According to r2SCAN meta-GGA, triclinic RbSb2Se4 (P-1) has an incompressibility of 14 GPa. At the r2SCAN meta-GGA level, Hf4GeP (P4/mcc) shows an incompressibility of 148 GPa. At the r2SCAN+rVV10 level, tetragonal Ag2S4W (I-42m) shows an incompressibility of 25 GPa. At the r2SCAN+U level, rhombohedral CoF6Zn2 (R3) shows an incompressibility of 68 GPa. According to r2SCAN meta-GGA, tetragonal AlNi4Si3Y2 (P-4m2) has an incompressibility of 144 GPa. At the r2SCAN+U level, distorted infinite-layer CaFeO2 shows an incompressibility of 113 GPa. At the r2SCAN+rVV10 level, Sr2PaP3 (Immm) shows an incompressibility of 69 GPa. According to r2SCAN meta-GGA, cubic CN7Ta8 (Fm-3m) has an incompressibility of 343 GPa. At the r2SCAN meta-GGA level, Zr6N (P-3m1) shows an incompressibility of 113 GPa. At the r2SCAN meta-GGA level, YScCu2 (P4/mmm) shows an incompressibility of 84 GPa. According to HISS, L21 HfInPd2 has an incompressibility of 160 GPa. According to r2SCAN meta-GGA, tetragonal Ge2HoRh2 (I4/mmm) has an incompressibility of 149 GPa. According to r2SCAN+rVV10, tetragonal BaO6SnSrZr (P4/nmm) has an incompressibility of 168 GPa. According to r2SCAN meta-GGA, K2NaAlAs2 (Ibam) has an incompressibility of 25 GPa. According to DFT (PBEsol), orthorhombic Ga4La2LuZr3 (C222) has an incompressibility of 78 GPa. According to r2SCAN meta-GGA, tetragonal CaNi2P4 (I4/mmm) has an incompressibility of 116 GPa.